Simulation summary

According to r2SCAN, B27 CuY has a volume of the unit cell (Z = 4) of 171.8 Å³ and a volume per atom of 21.48 Å³.

According to r2SCAN, ScGdO$_{3}$ (P2$_{1}$/m) has a volume of the unit cell (Z = 2) of 140.3 Å³.

At the LAK level, AlCoCaSi$_{2}$ (I$\bar{4}$m2) shows a volume of the conventional unit cell (10 atoms) of 163.4 Å³.

According to HISS, In3Al2P2Sb3 (R3m) has a unit cell volume (hexagonal axes) of 851.4 Å³, a number of formula units Z of 3 and a volume per atom of 28.38 Å³.

According to r2SCAN+U+rVV10, Ni$_{5}$Li$_{3}$O$_{10}$ (P1) has a unit cell volume of 162.9 Å³, a number of atoms in the cell of 18 and a volume per atom of 9.050 Å³.

According to revPBE, Al$_{2}$CoCu (P4/mmm) has a cell volume V of 50.76 Å³ and a number of formula units Z of 1.

According to PBEsol, Ni$_{4}$FeCu (Pmmm) has a volume of the conventional unit cell of 63.95 Å³, a number of atoms in the cell of 6 and a volume per atom of 10.66 Å³.

At the r2SCAN level, ilmenite NiTiO3 (R-3) shows a unit cell volume (hexagonal axes) of 300.0 Å³, a number of atoms in the cell of 30 and a volume per atom of 10.00 Å³.

According to r2SCAN+rVV10, SnTl$_{4}$S$_{3}$ (I4cm) has a unit-cell volume of 862.1 Å³ and a number of formula units Z of 4.

According to r2SCAN, Cs$_{2}$AsP$_{2}$ (Fmmm) has a unit-cell volume (Z = 8) of 1506 Å³.

According to r2SCAN, GaBiO$_{3}$ (P6$_{3}$) has a unit cell volume of 142.5 Å³, a number of formula units Z of 2 and a volume per atom of 14.25 Å³.

According to r2SCAN, TaB$_{6}$ (P$\bar{3}$m1) has a cell volume V (Z = 10) of 605.5 Å³.

At the SevenNet-0+D3(BJ) (machine-learned potential) level, MgSnSeO6 (P312) shows a cell volume V (9 atoms) of 100.9 Å³.

According to r2SCAN+rVV10, Cs$_{2}$TeSe$_{3}$ (Pnma) has a cell volume V of 1086 Å³, a number of formula units Z of 4 and a volume per atom of 45.23 Å³.

At the r2SCAN+rVV10 level, In7CrAs8S32 (C2) shows a cell volume of 2405 Å³ and a number of atoms in the cell of 96.

According to r2SCAN, Ge$_{9}$C (R3m) has a unit-cell volume (hexagonal axes) of 621.2 Å³, a number of atoms in the cell of 30 and a volume per atom of 20.71 Å³.

At the PBEsol level, ZnAu$_{3}$Y$_{2}$ (R$\bar{3}$m) shows a cell volume (hexagonal axes, Z = 3) of 355.6 Å³.

According to PBEsol, AgGdSSe (I4$_{1}$md) has a unit cell volume (16 atoms) of 363.4 Å³.

According to r2SCAN0, B6O (R-3m) has a conventional cell volume (hexagonal axes, 42 atoms) of 303.2 Å³.

At the LDA level, Sn$_{3}$WHf$_{2}$ (R$\bar{3}$m) shows a unit cell volume (hexagonal axes) of 362.7 Å³, a number of formula units Z of 3 and a volume per atom of 20.15 Å³.

At the MACE-MPA-0 (machine-learned potential) level, Fe$_{3}$Ge (Pm$\bar{3}$m) shows a cell volume V (Z = 1) of 48.81 Å³.

At the PBEsol level, CuCdScO3 (P3m1) shows a cell volume (Z = 1) of 69.34 Å³ and a volume per atom of 11.56 Å³.

According to r2SCAN, NiCoB (Fmmm) has a unit cell volume (24 atoms) of 206.2 Å³.

At the r2SCAN+rVV10 level, TiSe$_{3}$ (P2$_{1}$/m) shows a unit-cell volume (Z = 2) of 174.0 Å³.

At the r2SCAN level, Al$_{2}$AuAg$_{7}$Sb (Cm) shows a conventional cell volume of 388.6 Å³, a number of formula units Z of 2 and a volume per atom of 17.66 Å³.

According to MACE-MPA-0 (machine-learned potential), Mn$_{6}$HgSe$_{7}$ (I$\bar{4}$m2) has a volume of the conventional unit cell of 763.9 Å³ and a number of formula units Z of 2.

According to HSE06, CrScO$_{4}$ (I4$_{1}$/amd) has a volume of the conventional unit cell of 277.4 Å³, a number of atoms in the cell of 24 and a volume per atom of 11.56 Å³.

According to SevenNet-0 (machine-learned potential), Ti$_{2}$GeSiO$_{8}$ (C2/m) has a unit cell volume of 234.7 Å³ and a number of formula units Z of 2.

At the PET-OMat-S (machine-learned potential) level, CuHf$_{2}$Ge (P2$_{1}$/m) shows a unit-cell volume (Z = 2) of 143.0 Å³ and a volume per atom of 17.88 Å³.

According to HSE06, In$_{4}$HgSb$_{4}$S (R3m) has a unit cell volume (hexagonal axes) of 1003 Å³ and a number of formula units Z of 3.

According to r2SCAN, Fe2CoRh8 (C2/m) has a volume of the conventional unit cell (Z = 2) of 293.7 Å³ and a volume per atom of 13.35 Å³.

At the r2SCAN+rVV10 level, ordered GaSb$_{0.25}$As$_{0.75}$ (P$\bar{4}$3m) shows a unit cell volume of 191.5 Å³ and a number of atoms in the cell of 8.